r²SCAN predicts that ordered FeSe<sub>1.5</sub>S<sub>0.5</sub> (space group Pm) has a zz component of the S electric-field-gradient tensor in its principal axis system of 12.9 ×10²¹ V/m², a sulfur electric field gradient (EFG) asymmetry parameter of 0.27, a S quadrupolar coupling magnitude of 21.6 MHz and a highest-frequency S NQR line of 10.9 MHz.

r²SCAN predicts that Eu2Pb (space group Pnma) has a zz component of the Pb electric-field-gradient tensor in its principal axis system of 8.61 ×10²¹ V/m² and a lead electric field gradient (EFG) asymmetry parameter of 0.27.

r²SCAN gives Sn<sub>3</sub>GaIn<sub>4</sub>Ba<sub>2</sub> (space group P-4m2) a zz component of the Ba electric-field-gradient tensor in its principal axis system of 0.43 ×10²¹ V/m², a barium electric field gradient (EFG) asymmetry parameter of 0.26, a Ba quadrupolar coupling magnitude of 2.43 MHz, a highest-frequency Ba NQR line of 1.23 MHz, a zz component of the Ga electric-field-gradient tensor in its principal axis system of -5.70 ×10²¹ V/m² and a gallium electric field gradient (EFG) asymmetry parameter of 0.00.

r²SCAN predicts that AcGa3(BO3)4 (space group R32) has a zz component of the Ga electric-field-gradient tensor in its principal axis system of 1.43 ×10²¹ V/m², a gallium electric field gradient (EFG) asymmetry parameter of 0.30, a Ga quadrupolar coupling magnitude of 5.92 MHz, a highest-frequency Ga NQR line of 3.00 MHz, a zz component of the Ac electric-field-gradient tensor in its principal axis system of -19.5 ×10²¹ V/m² and an actinium electric field gradient (EFG) asymmetry parameter of 0.00.

r²SCAN gives PtRhNiHf (space group Pmmm) a zz component of the Ni electric-field-gradient tensor in its principal axis system of -1.30 ×10²¹ V/m² and a nickel electric field gradient (EFG) asymmetry parameter of 0.44.

r²SCAN gives FeZr<sub>2</sub>P<sub>2</sub> (space group C2/m) a zz component of the Fe electric-field-gradient tensor in its principal axis system of 9.03 ×10²¹ V/m² and an iron electric field gradient (EFG) asymmetry parameter of 0.10.

r²SCAN+rVV10 gives Ca<sub>2</sub>GeI<sub>6</sub> (space group P-31m) a zz component of the Ca electric-field-gradient tensor in its principal axis system of 0.25 ×10²¹ V/m², a calcium electric field gradient (EFG) asymmetry parameter of 0.00, a Ca quadrupolar coupling magnitude of 0.251 MHz, a highest-frequency Ca NQR line of 0.054 MHz, a zz component of the Ge electric-field-gradient tensor in its principal axis system of -0.33 ×10²¹ V/m² and a germanium electric field gradient (EFG) asymmetry parameter of 0.00.

r²SCAN gives SrRhZn2 (space group R-3m) a zz component of the Zn electric-field-gradient tensor in its principal axis system of 7.33 ×10²¹ V/m², a zinc electric field gradient (EFG) asymmetry parameter of 0.00, a Zn quadrupolar coupling magnitude of 21.6 MHz and a highest-frequency Zn NQR line of 6.48 MHz.